With r2SCAN, we obtain for lanthanum copper silicide (LaCu₃Si) in No. 107 a reflectance (λ = 450 nm) of 50 %, a reflectance (λ = 550 nm) of 57 %, a reflectance (λ = 633 nm) of 62 % and a reflectance (λ = 650 nm) of 65 %.
With r2SCAN, we obtain for the U-Ru-Zn compound URu₂Zn in No. 123 a reflectance (λ = 450 nm) of 51 %, a reflectance (λ = 550 nm) of 58 %, a reflectance (λ = 633 nm) of 60 % and a reflectance (λ = 650 nm) of 60 %.